Simulation summary

r²SCAN+rVV10 with HSE06 band edges gives a F_Se center in Cd4SeS3 (space group R3m, no. 160) (in the growth that favours it most) a defect formation enthalpy with the Fermi energy at midgap of 0.49 eV.

r²SCAN with HSE06 band edges gives Al on Zr's site in Zr3N4 (space group Pnma) (site 4c at 0.07 0.25 0.12, in equilibrium with the phases into which the crystal would decompose) a defect formation enthalpy with the Fermi energy at midgap of 2.18 eV.

r²SCAN with HSE06 band edges gives a V_Sn center in Tb3CuSnS7 (space group P63, no. 173) (in the growth that favours it most) a defect formation enthalpy with the Fermi energy at midgap of 2.98 eV.

r²SCAN+rVV10 with HSE06 band edges predicts that a H_i center in Ca8AsP3I4 (space group R-3m, no. 166) (in the growth that favours it most) has a defect formation enthalpy with the Fermi energy at midgap of 1.10 eV.

r²SCAN with HSE06 band edges predicts that C on O's site in SrBe3O4 (space group P-62c) (site 2d at 2/3 1/3 0.25, in the growth that favours it most) (remark: further charges may be stable) has a defect formation enthalpy with the Fermi energy at midgap of 3.40 eV.

r²SCAN with HSE06 band edges predicts that Sr on Ga's site in Sr3Ga2P4 (space group C2/c) (in the growth that favours it most) has a defect formation enthalpy with the Fermi energy at midgap of 1.87 eV.

r²SCAN+rVV10 with HSE06 band edges predicts that a La_Zn center in La2MgZnTe5 (space group Cmc21, no. 36) (in the growth that favours it most) (remark: further charges may be stable) has a defect formation enthalpy with the Fermi energy at midgap of 1.56 eV.

r²SCAN+rVV10 with HSE06 band edges predicts that a V_Zn center in BaZnSnS4 (space group Fdd2, no. 43) (site 16b at 0.07 0.13 0.21, in the growth that favours it most) (remark: further charges may be stable) has a defect formation enthalpy with the Fermi energy at midgap of 1.45 eV.

r²SCAN+rVV10 with HSE06 band edges predicts that a S_i center in GeSb4S7 (space group P21/m, no. 11) (in the growth that favours it most) (remark: further charges may be stable) has a defect formation enthalpy with the Fermi energy at midgap of 1.52 eV.

r²SCAN with HSE06 band edges predicts that Tm on K's site in K2TiO3 (space group Cmcm) (in the growth that favours it most) (remark: further charges may be stable) has a defect formation enthalpy with the Fermi energy at midgap of -1.11 eV.

r²SCAN+rVV10 with HSE06 band edges predicts that a Se_S center in AgScP2S6 (space group P-31c, no. 163) (in the growth that favours it most) has a defect formation enthalpy with the Fermi energy at midgap of 0.03 eV.

r²SCAN with HSE06 band edges predicts that a V_F center in CsAu2F7 (space group C2/c, no. 15) (site 8f at 0.13 0.03 0.05, in the growth that favours it most) has a defect formation enthalpy with the Fermi energy at midgap of 0.97 eV.

r²SCAN with HSE06 band edges predicts that a Se_C center in diamond (C) (in the growth that favours it most) has a defect formation enthalpy with the Fermi energy at midgap of 13.30 eV.

r²SCAN with HSE06 band edges predicts that Be vacancy in Zn3BeSe4 (space group P-43m) (in the growth that favours it most) has a defect formation enthalpy with the Fermi energy at midgap of 0.44 eV.

r²SCAN+rVV10 with HSE06 band edges gives a V_Te center in Zn3Te2Se (space group Cc, no. 9) (site 4a at 0.39 0.25 0.64, in the growth that favours it most) (remark: further charges may be stable) a defect formation enthalpy with the Fermi energy at midgap of 2.33 eV.

r²SCAN with HSE06 band edges predicts that a C_P center in α-FeP4 (site 4e at 0.49 0.22 0.97, in the growth that favours it most) has a defect formation enthalpy with the Fermi energy at midgap of 2.05 eV.

r²SCAN with HSE06 band edges gives a Sn_Na center in NASICON-type NaSn2(PO4)3 (space group R-3c, no. 167) (in the growth that favours it most) (remark: further charges may be stable) a defect formation enthalpy with the Fermi energy at midgap of 0.29 eV.

r²SCAN+rVV10 with HSE06 band edges gives a V_S center in Ge8Se7S (space group P-1, no. 2) (in the growth that favours it most) (remark: further charges may be stable) a defect formation enthalpy with the Fermi energy at midgap of 1.86 eV.

r²SCAN+rVV10 with HSE06 band edges predicts that a Te_Se center in Mg2Cd2TeSe3 (space group C2, no. 5) (site 4c at 0.25 0.24 0.26, in the growth that favours it most) has a defect formation enthalpy with the Fermi energy at midgap of 0.25 eV.

r²SCAN+rVV10 with HSE06 band edges gives N on Te's site in BaTe2 (space group I4/mcm) (in the growth that favours it most) a defect formation enthalpy with the Fermi energy at midgap of 4.10 eV.

r²SCAN with HSE06 band edges gives a Co_Cu center in AgCuAl2Se4 (space group I-42m, no. 121) (in the growth that favours it most) (remark: further charges may be stable) a defect formation enthalpy with the Fermi energy at midgap of 0.37 eV.

r²SCAN+rVV10 with HSE06 band edges predicts that an As_S center in AgBiP2S6 (space group P-1, no. 2) (site 2i at 0.32 0.3 0.03, in the growth that favours it most) has a defect formation enthalpy with the Fermi energy at midgap of 0.77 eV.

r²SCAN with HSE06 band edges predicts that a V_O center in Ca2BiGaO6 (space group P21/c, no. 14) (site 4e at 0.26 0.7 0.05, in equilibrium with the phases into which the crystal would decompose) (remark: further charges may be stable) has a defect formation enthalpy with the Fermi energy at midgap of 0.90 eV.

r²SCAN with HSE06 band edges predicts that a K_Ba center in Ba2HfO4 (space group I4/mmm, no. 139) (in the growth that favours it most) has a defect formation enthalpy with the Fermi energy at midgap of -0.60 eV.

r²SCAN with HSE06 band edges predicts that a Sr_i center in Sr6TiO8 (space group Fm-3m, no. 225) (in the growth that favours it most) (remark: further charges may be stable) has a defect formation enthalpy with the Fermi energy at midgap of -2.83 eV.

r²SCAN with HSE06 band edges gives a Si_As center in IrAs3 (space group Im-3, no. 204) (in the growth that favours it most) a defect formation enthalpy with the Fermi energy at midgap of -0.45 eV.

r²SCAN with HSE06 band edges predicts that a H_i center in orthorhombic Sr2ScGaO5 (in the growth that favours it most) has a defect formation enthalpy with the Fermi energy at midgap of 0.86 eV.

r²SCAN with HSE06 band edges predicts that Cd vacancy in Mg5CdS6 (space group C2/m) (in the growth that favours it most) (remark: further charges may be stable) has a defect formation enthalpy with the Fermi energy at midgap of 0.11 eV.

r²SCAN+rVV10 with HSE06 band edges predicts that a F_Se center in Rb3GePSe7 (space group P-1, no. 2) (site 2i at 0.46 0.08 0.28, in the growth that favours it most) has a defect formation enthalpy with the Fermi energy at midgap of 1.07 eV.

r²SCAN with HSE06 band edges predicts that a Li_i center in PoO2 (space group Fm-3m, no. 225) (in the growth that favours it most) has a defect formation enthalpy with the Fermi energy at midgap of 0.86 eV.

r²SCAN with HSE06 band edges gives a Li_Mg center in Mg2CdO3 (space group P-3m1, no. 164) (in the growth that favours it most) (remark: further charges may be stable) a defect formation enthalpy with the Fermi energy at midgap of 0.50 eV.

r²SCAN with HSE06 band edges predicts that a N_O center in CaSc2O4 (space group Cmcm, no. 63) (site 4a at 0 0 0, in the growth that favours it most) (remark: further charges may be stable) has a defect formation enthalpy with the Fermi energy at midgap of 1.57 eV.